Computed values

r²SCAN gives monoclinic AlVO4 (C2/m, #12) a stiffness matrix element C46 of -7.2 GPa. r²SCAN predicts that HgZnS2 (Pna21) has a stiffness matrix element C44 of 20.2 GPa, a stiffness matrix element C55 of 19.5 GPa and a stiffness matrix element C66 of 22.8 GPa. r²SCAN gives RhZnIn (Cmcm) (remark: elastically unstable) a stiffness matrix element C44 of -11.9 GPa, a stiffness matrix element C55 of 52.2 GPa and a stiffness matrix element C66 of 53.7 GPa. r2SCAN+U gives monoclinic ordered Mg0.5Zn0.5Ni2O4 (C2/m, #12) a stiffness matrix element C44 of 70.1 GPa, a stiffness matrix element C55 of 69.1 GPa, a stiffness matrix element C66 of 86.1 GPa, a stiffness matrix element C15 of 9.3 GPa, a stiffness matrix element C25 of -6.6 GPa and a stiffness matrix element C35 of 11.9 GPa. r2SCAN+U gives monoclinic BaYFe4O7 (P2_1, #4) a stiffness matrix element C46 of -2.8 GPa. r²SCAN gives La6NiGa2 (P-62m) a stiffness matrix element C11 of 62.9 GPa, a stiffness matrix element C12 of 29.2 GPa, a stiffness matrix element C13 of 36.9 GPa, a stiffness matrix element C33 of 44.3 GPa and a stiffness matrix element C44 of 18.6 GPa. r2SCAN+rVV10 gives triclinic C18H17NO (P-1, #2) a stiffness matrix element C44 of 4.5 GPa, a stiffness matrix element C55 of 2.7 GPa, a stiffness matrix element C66 of 8.5 GPa, a stiffness matrix element C14 of -0.2 GPa, a stiffness matrix element C15 of 1.5 GPa and a stiffness matrix element C16 of 0.6 GPa. r2SCAN+rVV10 predicts that La3ZrSb5 (P63/mcm) has a stiffness matrix element C11 of 118 GPa, a stiffness matrix element C12 of 46.1 GPa, a stiffness matrix element C13 of 37.0 GPa, a stiffness matrix element C33 of 121 GPa and a stiffness matrix element C44 of 35.5 GPa. r²SCAN predicts that TiNb2O7 (P1) has a stiffness matrix element C44 of 52.2 GPa, a stiffness matrix element C55 of 51.6 GPa, a stiffness matrix element C66 of 47.9 GPa, a stiffness matrix element C14 of 1.1 GPa, a stiffness matrix element C15 of 0.1 GPa and a stiffness matrix element C16 of 0.5 GPa. r2SCAN+U predicts that SrCoSbO5 (C2/c) (remark: elastically unstable) has a stiffness matrix element C44 of 1.5 GPa, a stiffness matrix element C55 of 74.2 GPa, a stiffness matrix element C66 of 27.4 GPa, a stiffness matrix element C15 of 49.6 GPa, a stiffness matrix element C25 of 15.1 GPa and a stiffness matrix element C35 of -4.9 GPa. r²SCAN predicts that Cs2Li2SiO4 (P-1) has a stiffness matrix element C44 of 23.3 GPa, a stiffness matrix element C55 of 23.3 GPa, a stiffness matrix element C66 of 23.4 GPa, a stiffness matrix element C14 of -0.8 GPa, a stiffness matrix element C15 of 5.0 GPa and a stiffness matrix element C16 of -1.8 GPa. r²SCAN gives tetragonal ordered Hf0.8Zr0.2C (I4/m, #87) a stiffness matrix element C16 of 8.2 GPa.